Calculated properties

With PET-OMat-S (machine-learned potential), we obtain for W2MoC3 [Cm] a unit cell volume of 126.2 Å³, a number of formula units Z of 2 and a volume per atom of 10.52 Å³.
Calculations on C5H9ClN6O2 [P21] with r2SCAN+rVV10 yield a cell volume V of 459.5 Å³, a number of formula units Z of 2 and a volume per atom of 9.990 Å³.
With PET-OMat-S (machine-learned potential), we obtain for SnGe [P6$_{3}$mc, #186] a conventional cell volume of 120.2 Å³ and a number of formula units Z of 2.
Calculations on Rb$_{3}$WH$_{7}$ [Fmm2, #42] with DFT-r2SCAN yield a conventional cell volume of 731.7 Å³, a number of formula units Z of 4 and a volume per atom of 16.63 Å³.
Calculations on Y$_{5}$NiS$_{4}$ [C2/m, #12] with DFT-r2SCAN yield a cell volume of 429.8 Å³ and a number of formula units Z of 2.
With DFT-r2SCAN, we obtain for Yb(BH$_{4}$)$_{2}$ [P4$_{2}$/m, #84] a unit cell volume (Z = 2) of 190.1 Å³ and a volume per atom of 8.640 Å³.
Calculations on La$_{2}$SnN$_{2}$S$_{2}$ [P$\bar{6}$m2, #187] with revPBE+D3(BJ) yield a volume of the conventional unit cell of 143.5 Å³, a number of formula units Z of 1 and a volume per atom of 20.50 Å³.
With DFT-PBEsol, we obtain for BeK$_{2}$F$_{4}$ [I$\bar{4}$2m, #121] a unit-cell volume of 251.5 Å³ and a number of atoms in the cell of 14.
Calculations on LaMgCuGa$_{2}$ [I$\bar{4}$m2, #119] with DFT-r2SCAN yield a unit cell volume of 204.4 Å³ and a number of formula units Z of 2.
With DFT-PBEsol, we obtain for cubic BaSnO3 [Pm-3m] a cell volume (5 atoms) of 70.34 Å³.
Calculations on PbLa3Te4 [Cmmm] with DFT-PBEsol yield a volume of the unit cell (Z = 2) of 527.5 Å³ and a volume per atom of 32.97 Å³.
Calculations on Ta$_{3}$GaN [Cmcm, #63] with DFT-r2SCAN yield a conventional cell volume (20 atoms) of 285.0 Å³ and a volume per atom of 14.25 Å³.